DFT results

At the DFT (r2SCAN) level, trigonal sodium ruthenium oxide (NaRu3O8) [P-3m1, #164] shows a compression modulus of 47 GPa.